DFT results

Ti4Mn3Rh in P4/mmm was studied in r2SCAN-L, where its DOS within ~0.2 eV of E_F equals 0.860 states/eV per atom.

Within LDA, AlVO4 (aluminum orthovanadate) in F-43m (ε_biax = -1% in the (001) plane) is found to have a lowest zone-center optical phonon frequency (negative if imaginary) of -57.08 cm-1.

BaMg2(BO3)2 in P-1 was studied in r²SCAN, where its wavenumber of the most intense infrared band equals 1302 cm-1, its integrated molar absorption coefficient of the strongest IR band equals 2508 km/mol, its total infrared absorption intensity equals 7268 km/mol and its highest LO frequency of the IR-active modes equals 1424 cm-1.

Within r²SCAN, HfMoCr in Imma is found to have a calculated band-gap energy of 0.0 eV.

Within AM05, IrCu4Ag in P3m1 (+3% strain along [11-20], no Poisson relaxation) (remark: doubtful: the average over energy may be far from the value at the Fermi level itself, and can even change the other way) is found to have a DOS within ~0.2 eV of E_F of 0.559 states/eV per atom.

Within r2SCAN+rVV10, Cs2CuBr2Cl2 in Cmce is found to have a shortest Cu–Cl bond length of 2.26 angstrom, a shortest Cu–Br bond length of 2.51 angstrom and a shortest Cs–Cl bond length of 3.49 angstrom.

CuPtWO6 in Pc was studied in r²SCAN, where its electron mass 20° off the c-axis equals 2.0 mₑ, its electron effective mass along the b axis equals 3.9 mₑ and its m_e* (20° from a*) equals 6.7 mₑ.

gamma-Na2BeF4 in Pnma was studied in r²SCAN, where its first moment of the normalized sodium partial phonon density of states equals 205 cm-1, its first moment of the normalized beryllium partial phonon density of states equals 720 cm-1 and its first moment of the normalized fluorine partial phonon density of states equals 297 cm-1.

CaRhGa in P4/nmm was studied in MACE-MPA-0 (machine-learned potential), where its shear modulus (VRH average) equals 26.56 GPa, its Hill Young's modulus E_H equals 68.27 GPa, its C11 equals 94.11 GPa, its C12 equals 39.83 GPa, its C13 equals 35.33 GPa and its C33 equals 72.31 GPa.

Within r2SCAN with HSE06 band edges, Al vacancy in Al2GeSe in I-42d is found to have a (+1/0) CTL above the VBM of 0.65 eV, a (+1/0) CTL below the CBM of 1.16 eV, a (0/-1) CTL above the VBM of 0.73 eV, a (0/-1) CTL below the CBM of 1.08 eV, a (-1/-2) CTL above the VBM of 1.50 eV and a (-1/-2) CTL below the CBM of 0.31 eV.

A Hf–F defect pair (Hf_Ga–F_O) in beta-gallia in C2/m was studied in r²SCAN, where its E_bind ((F_O-Hf_Ga)•• formed from F_O• + Hf_Ga•, > 0 is attractive) equals -0.63 eV.

LiAgNpCl6 in P-31c was studied in r2SCAN+rVV10, where its m_h (∥ ab) equals 7.1 mₑ and its c-axis hole effective mass equals 30 mₑ.